{"compound": "C8H4N2S2", "space_group": "No. 14", "method": "vdW-DF-cx", "calculated band gap Eg [eV]": 3.0}
{"compound": "Fe5Al4Si(100) surface", "space_group": "No. 123", "system": "terminated by 5 Fe over Al4Si", "method": "r²SCAN", "work function [eV]": 4.4}
{"compound": "Sr8MgZn2", "space_group": "No. 12", "method": "r²SCAN", "remark": "elastically unstable", "calculated density [g/cc]": 2.98}
{"compound": "Nb3Ta", "space_group": "No. 225", "method": "SOGGA", "bulk modulus [GPa]": 192}
{"compound": "Mg2NiCu5", "space_group": "P4/mmm", "method": "r²SCAN", "Fermi-level density of states [per eV per atom]": 0.37}
{"compound": "Cd7S2Se3Te2", "space_group": "Cm", "system": "As substituting for Te (site 2 of 2), 1 in 6", "method": "r2SCAN+D4", "remark": "doubtful: the smearing may have much effect on the result", "total spin magnetic moment of the cell [μ_B]": 0.000, "maximum site-projected spin moment [μ_B]": 0.000}
{"compound": "K2AlHF4", "space_group": "No. 123", "method": "r²SCAN", "c-axis hole effective mass [m_e]": 2.8}
{"compound": "Ag2Te", "space_group": "P212121", "method": "r²SCAN", "Ag 4d contribution to N(EF) in states per eV per Ag atom": 0.004, "Te 5s contribution to N(EF) in states per eV per Te atom": 0.001, "Te 5p contribution to N(EF) in states per eV per Te atom": 0.028}
{"compound": "NZP-type BaZr4(PO4)6(10-14) surface", "system": "terminated by O over Zr2O2", "method": "r²SCAN", "outward relaxation of surface O atoms relative to the slab center [Å]": 0.08}
{"compound": "Mg4Ag3In", "space_group": "P4/mmm", "method": "vdW-DF-C09", "ΔHf [eV atom⁻¹]": -0.2}
{"compound": "Sr3AgSbO6", "space_group": "R-3c", "system": "at 600 K", "method": "r²SCAN", "lattice contribution to the thermal conductivity along a within one grain of size 100 nm [W/m·K]": 1.1, "b-axis κph within one 100 nm crystallite [W/m·K]": 1.1, "c-axis κph within one 100 nm crystallite [W/m·K]": 1.5}
{"compound": "Ti2CrMn2Fe", "space_group": "No. 12", "system": "in the unit cell of Zr2CrMn2Fe", "method": "vdW-DF-cx", "remark": "doubtful", "net spin moment [μB/atom]": 0.5}